formula	symmetry	method	remark	result
InSn2	I4/mmm	MACE-MPA-0 (machine-learned potential)	doubtful: it relaxed to a cell whose proportions differ from the given one's by over 8%	unit cell volume (6 atoms) 165.6 Å³; volume per atom 27.61 Å³
alpha-quartz GeO2	P3221, #154	rigid-ion Morse (force field)	-	unit cell volume 149.6 Å³; number of atoms in the cell 9; volume per atom 16.62 Å³
NbMoPt4	Pmmm	vdW-DF3-opt1	-	cell volume V (6 atoms) 92.17 Å³
Mn6W2O9	P-31m	r2SCAN+U	-	unit cell volume (Z = 1) 195.2 Å³; volume per atom 11.48 Å³
Cl9GeK3Mn2	P-3m1, #164	r2SCAN+U+rVV10	-	cell volume 388.4 Å³; number of formula units Z 1
Na4Se4Si	Pnma, #62	r2SCAN	-	volume of the conventional unit cell 937.4 Å³; number of atoms in the cell 36; volume per atom 26.04 Å³
Ca-Zr-Rh compound CaZrRh4	F-43m, #216	r2SCAN	-	cell volume 403.4 Å³; number of formula units Z 4
InGa3SeS3	P3m1	MACE-MPA-0+D3(BJ) (machine-learned potential)	-	cell volume V 191.9 Å³; number of atoms in the cell 8; volume per atom 23.99 Å³
Na2O4S-III	-	PBE	-	unit cell volume (28 atoms) 366.0 Å³
Ba-Mg-In compound Ba4MgIn	P4/mmm, #123	PBEsol	-	conventional cell volume 271.4 Å³; number of atoms in the cell 6
tetragonal HfO2	-	PBE	-	cell volume 68.28 Å³; number of formula units Z 2
Na3AlF6	Immm	r2SCAN	-	unit cell volume (20 atoms) 245.8 Å³
LaO6Se2	P21/c, #14	r2SCAN	-	cell volume 587.9 Å³; number of formula units Z 4
In2GaAl3N6 (indium gallium aluminum nitride)	Cm, #8	PET-OMat-S (machine-learned potential)	-	cell volume (Z = 2) 298.7 Å³
zinc blende GeSi	-	PBE	-	unit cell volume 176.8 Å³; number of formula units Z 4
CdGa4Se7 (cadmium gallium selenide)	C2/c, #15	SevenNet-0+D3(BJ) (machine-learned potential)	-	cell volume V 1239 Å³; number of formula units Z 4
hexagonal antiperovskite Ba3BiN	-	PBE	-	volume of the conventional unit cell (10 atoms) 355.1 Å³
SnZn3O4 (tin zinc oxide)	P3m1, #156	PBE	-	unit-cell volume (Z = 2) 219.1 Å³
HScTe	P-6m2, #187	PET-OMat-S (machine-learned potential)	-	unit cell volume 50.26 Å³; number of formula units Z 1; volume per atom 16.75 Å³
Ba3Mg3AsP2H3	R3	vdW-DF-C09	-	volume of the conventional unit cell (hexagonal axes) 757.5 Å³; number of atoms in the cell 36
Ru3Zn2Sn	P-3m1	PET-OMat-S (machine-learned potential)	-	unit cell volume (Z = 1) 89.34 Å³; volume per atom 14.89 Å³
Mo3S2Se4Te2W	Pm, #6	rev-vdW-DF2	-	volume of the unit cell 254.6 Å³; number of formula units Z 1
CuGeH2Nb4	I422, #97	PBEsol	-	volume of the unit cell 203.4 Å³; number of formula units Z 2; volume per atom 12.71 Å³
AgAl5O8	F-43m	r2SCAN+rVV10	-	conventional cell volume (56 atoms) 546.0 Å³; volume per atom 9.750 Å³
Sr3CaPd4P4 (strontium calcium palladium phosphide)	Pmm2, #25	HISS	-	unit cell volume 257.6 Å³; number of atoms in the cell 12
Cd3Hg2S3Se2	R3m, #160	PBEsol+D3	-	unit cell volume (hexagonal axes) 757.4 Å³; number of formula units Z 3; volume per atom 25.25 Å³
fcc Cu	-	PBE	-	conventional cell volume (4 atoms) 48.02 Å³; volume per atom 12.01 Å³
In4GaNSb4	Cm	MACE-MPA-0 (machine-learned potential)	-	volume of the unit cell 591.6 Å³; number of atoms in the cell 20
TaNbP2	Cm	PBE	-	conventional cell volume 255.2 Å³; number of formula units Z 4; volume per atom 15.95 Å³
FrAmNb2O7 (francium americium niobium oxide)	Pmc21, #26	r2SCAN	-	unit cell volume (Z = 2) 341.7 Å³; volume per atom 15.53 Å³
Cl3F3Fr2GaNa	Fmm2, #42	PET-MAD-S 1.6 (machine-learned potential)	-	cell volume V 974.3 Å³; number of formula units Z 4
alpha-quartz O2Si	P3221, #154	MACE-MPA-0 (machine-learned potential)	-	cell volume 120.4 Å³; number of atoms in the cell 9